DFT results

Compound & Space group & Case & Theory & Result \\
\hline
AlGaN with 40% Al content doped with 10^17.9 cm⁻³ of silicon and grown at 1300 °C under Δμ(N) = −1 eV & - & - & HSE (32% exact exchange) defect energies with charge neutrality & log₁₀ of the free-electron density n_e in cm⁻³ 17.73; base-10 logarithm of the number of free and bound cation vacancies per cubic centimeter 10.69; thermodynamic supersaturation of the donor impurity -0.518 eV \\
KBaNb₂N₄ & P4mm & - & DFT-r2SCAN & D_calc 5.16 g/cm^3; energy above the convex hull of competing phases 35 meV/atom; cohesive energy (E_coh) 5.47 eV/atom; total DOS at the Fermi energy 0.24 per eV per atom \\
antifluorite Na₂S & Fm3̄m & +3% biaxial strain in the (110) plane & GW (G0W0@PBE) & calculated band-gap energy 4.00 eV \\
PbSnSSe & P4/mmm & - & DFT (LDA) & a 4.146 Å; lattice parameter c 5.877 Å; D_calc 7.184 g/cm^3; average nearest-neighbor distance ⟨d_NN⟩ 2.931 Å; average bond length from Pb to its 6 closest atoms 2.934 Å \\